BGO (Bi4Ge3O12) by r²SCAN → direction-averaged coefficient of linear thermal expansion (CLTE) at 300 K 7.1 ×10⁻⁶ K⁻¹, linear thermal expansivity α averaged over the range 300–1000 K 8.1 ×10⁻⁶ K⁻¹, coefficient of thermal expansion at 300 K in the full quasiharmonic approximation 7.4 ×10⁻⁶ K⁻¹, mode-averaged Grüneisen parameter ⟨γ⟩ at T = 300 K 0.57, thermal pressure coefficient at 300 K 1.2 MPa/K, volumetric expansion from zero-point vibrations relative to the static lattice 0.51 % of volume [observed: linear thermal expansion coefficient 7 10⁻⁶/K, Grüneisen parameter 1.18 (298 K)]